{"formula": "RhCr3N", "sg": "#221", "xc": "r²SCAN+rVV10", "cell volume per atom [Å³ per atom]": 12.0}
{"formula": "orthorhombic BiF3(0 0 1) surface", "case": "outermost layer 2 F, subsurface F, from the bulk band edges", "xc": "HSE06", "E_vac − E_CBM [eV]": 2.03}
{"formula": "Sn3V2S6Se4", "sg": "#156", "xc": "LDA", "spin polarization P close to the Fermi level [%]": 68.02, "largest local magnetic moment (spin contribution) [Bohr magnetons]": 1.250}
{"formula": "K2Cl3F6", "sg": "#2", "xc": "r2SCAN", "E above hull [meV/atom]": 27, "atomisation energy per atom [eV per atom]": 2.47, "ρ_calc [g/cm3]": 2.32}
{"formula": "Pt3RhFe2", "sg": "#65", "xc": "r2SCAN", "net spin moment [μB per atom]": 1.42}
{"formula": "GdFr2F6", "sg": "#189", "xc": "r2SCAN", "Gd magnetic moment [Bohr magnetons]": 6.86}
{"formula": "Bi2Zn3Sr3AsH3", "sg": "#146", "xc": "r2SCAN", "enthalpy of formation [eV per atom]": -0.69}
{"formula": "NiY2BaO5(0 1 1) surface", "sg": "#71", "case": "outermost layer half a plane of Ba, subsurface O, from the bulk band edges", "xc": "HSE06", "E_vac − E_CBM [eV]": -0.08}